First-principles data

Task: estimate the r²SCAN result for EuHfN2 (R-3m).
Answer: mass per unit volume 10.91 g cm⁻³, E_coh 6.29 eV per atom and total density of states (TDOS) at E_F 0.56 per eV per atom

Q: What does r2SCAN+rVV10 give for Nb3Cl8 (P3m1)?
A: The mass per unit volume is 3.82 g cm⁻³, the E_hull (compound itself excluded from the hull) is -43 meV per atom and the E_coh is 4.45 eV per atom.
In experiments on Nb3Cl8 (P-3m1), the density is 3.87 g/cm³ (single crystal, X-ray density, Weissenberg X-ray diffraction).

Task: estimate the r²SCAN result for P2Si3 (C2/m).
Answer: mass per unit volume 2.29 g cm⁻³, E_hull (compound itself excluded from the hull) 46 meV per atom and E_coh 4.25 eV per atom

Q: What does r²SCAN give for Ni8Y2Zn9 (R-3m)?
A: The mass per unit volume is 7.90 g cm⁻³, the E_hull (compound itself excluded from the hull) is 80 meV per atom, the E_coh is 3.35 eV per atom and the total density of states (TDOS) at E_F is 0.59 per eV per atom.

Q: What does r2SCAN+rVV10 give for Ag3I5 (R-3m)?
A: The mass per unit volume is 6.00 g cm⁻³ and the E_coh is 2.27 eV per atom.

Q: What does r2SCAN+U give for Ac3Fe4LaO12 (Im-3m)?
A: The mass per unit volume is 8.22 g cm⁻³ and the E_hull (compound itself excluded from the hull) is 26 meV per atom.

Q: What does r²SCAN give for ReScSi (P-62m)?
A: The mass per unit volume is 9.09 g cm⁻³, the E_hull (compound itself excluded from the hull) is 55 meV per atom, the E_coh is 6.05 eV per atom and the total density of states (TDOS) at E_F is 0.80 per eV per atom.

Task: estimate the r2SCAN+rVV10 result for BaCuAu (P63/mmc).
Answer: mass per unit volume 8.50 g cm⁻³, E_hull (compound itself excluded from the hull) 70 meV per atom, E_coh 3.82 eV per atom and total density of states (TDOS) at E_F 0.36 per eV per atom